Calculated properties

Within PBEsol on HSE06 bands with spin–orbit coupling, tetragonal YInO2S (P4mm) is found to have a directionally averaged electron mobility at room temperature of 156.8 cm²/(V s), a μ_n (⊥ c, T = 300 K) of 123.8 cm²/(V s) and a μ_e,∥c (300 K) of 222.7 cm²/(V s).